Calculated properties

SrGaSiH (No. 156) / DFT (PBEsol) / volume of the conventional unit cell 72.18 Å³ / number of formula units Z 1